{"formula": "orthorhombic PbSi3CGe3", "sg": "Pmm2", "case": "+2.4% biaxial strain in the (100) plane", "xc": "PET-MAD-S 1.6 (machine-learned potential)", "lowest ω_opt(Γ) (< 0 if imaginary) [cm⁻¹]": 79.98}
{"formula": "tetragonal Ag2LiSbS4", "sg": "I-4", "case": "-1% uniaxial strain along [110]", "xc": "HSE06 hybrid DFT", "lowest ω_opt(Γ) (< 0 if imaginary) [cm⁻¹]": 34.19}
{"formula": "rhombohedral PtZnLa2O6", "sg": "R-3", "xc": "r2SCAN meta-GGA", "lowest ω_opt(Γ) (< 0 if imaginary) [cm⁻¹]": 51.63}
{"formula": "monoclinic Sr2N2F", "sg": "C2/c", "xc": "r2SCAN meta-GGA", "lowest ω_opt(Γ) (< 0 if imaginary) [cm⁻¹]": 101.2}
{"formula": "orthorhombic strontium stannate (SrSnO3)", "sg": "Cmcm", "case": "+1.6% uniaxial strain along [100], other dimensions held", "xc": "DFT (PBEsol)", "lowest ω_opt(Γ) (< 0 if imaginary) [cm⁻¹]": 86.54, "average electronic part of the relative permittivity": 4.431, "direction-averaged n(0)": 2.105}
{"formula": "monoclinic PbSnAu2Na2O4", "sg": "C2", "case": "on the lattice of Ag2Au2SnPbO4", "xc": "DFT (PBEsol)", "lowest ω_opt(Γ) (< 0 if imaginary) [cm⁻¹]": -59.61}
{"formula": "YSeO3F", "sg": "P21/m", "case": "-1.5% uniaxial strain along [100]", "xc": "DFT (PBEsol)", "lowest ω_opt(Γ) (< 0 if imaginary) [cm⁻¹]": 50.20, "average electronic part of the relative permittivity": 3.041, "direction-averaged n(0)": 1.744}
{"formula": "orthorhombic ordered W0.8Mo0.2", "sg": "Fmmm", "case": "+0.8% uniaxial strain along [010]", "xc": "r2SCAN meta-GGA", "lowest ω_opt(Γ) (< 0 if imaginary) [cm⁻¹]": 81.13}
{"formula": "rhombohedral Ge6SiC", "sg": "R3m", "xc": "MACE-MPA-0 (machine-learned potential)", "lowest ω_opt(Γ) (< 0 if imaginary) [cm⁻¹]": 48.45}
{"formula": "WNi3", "sg": "I4/mmm", "xc": "r2SCAN meta-GGA", "lowest ω_opt(Γ) (< 0 if imaginary) [cm⁻¹]": 182.5}
{"formula": "Mo5CuAl2", "sg": "P-4m2", "xc": "SevenNet-0 (machine-learned potential)", "lowest ω_opt(Γ) (< 0 if imaginary) [cm⁻¹]": 78.67}
{"formula": "tetragonal Mn4Mg4Si3Ge", "sg": "I4mm", "case": "+1.5% uniaxial strain along [110]", "xc": "r2SCAN meta-GGA", "remark": "not the ground state; doubtful: the cells may be in different spin or electronic states, so their differences needn't come from the stated change", "lowest ω_opt(Γ) (< 0 if imaginary) [cm⁻¹]": 125.2}